* ZnAgScAsP (No. 156): PBE, of the electrons alone index of refraction 4.814, optical birefringence 0.012
* KSb3O5 (No. 14): r²SCAN, of the electrons alone, at long wavelengths index of refraction 1.973, optical birefringence 0.141
* LiSbP2Se6 (No. 148): r²SCAN, of the electrons alone, at long wavelengths index of refraction 2.794, optical birefringence 0.798
* OsSeS (No. 31): r²SCAN, of the electrons alone, at long wavelengths index of refraction 4.094, optical birefringence 0.403
* Sc2Ni2Se3 (No. 44): r²SCAN, of the electrons alone, at long wavelengths index of refraction 3.513, optical birefringence 0.143
* MgSc2O4 (R3m): r²SCAN, of the electrons alone, at long wavelengths index of refraction 1.940, optical birefringence 0.078
* MgLiH3 (No. 33): r²SCAN, of the electrons alone, at long wavelengths index of refraction 1.939, optical birefringence 0.012